DFT results

* Sc₂HfAl₉ (P4/mmm): PBEsol+SOC plasma energy 5.4 eV, root mean square Fermi speed 0.73 ×10⁶ m/s, coupling weighted logarithmic mean phonon energy 25 meV, coupling weighted root mean square phonon energy 29 meV, lambda times mean square phonon energy 220 meV², phonon energy below which half of lambda lies 30 meV
* MnCoAl5 (P4/mmm): r²SCAN magnetisation 0.39 T, spin polarisation at Fermi level -6 %
* Ba₄HfTi₃O₁₂ (I4mm): r²SCAN energy above hull 8 meV/atom, cohesive energy 6.59 eV/atom, density 6.64 g/cm³, formation energy with spin-orbit coupling -3.462 eV/atom
* ScPtAl₄Ge₂ (R3̄m): r²SCAN energy of formation -0.7 eV/atom
* SrRh2O4 (Pmmn): r²SCAN volume 13 Å³/atom
* HfCo₂Ga₅ (I4/mmm): r²SCAN electrons per atom (filled shells, Ga 4p) 2.2, band centre from the Fermi level (filled shells, Ga 4p) -4.25 eV
* CsAgZrSeS₂ (P2₁/m): HSE calculated least direct gap 1.24 eV, calculated band gap with spin-orbit coupling 1.12 eV
* Ca4ZrTi3Ge4O20 (P-1), Se on Ti's site: the study of a defect in HSE06 (with r²SCAN's lattice and size correction) defect's donor level by HSE06, below the conduction-band bottom 2.29 eV, defect's deepest level by HSE06, from the nearer band edge 2.29 eV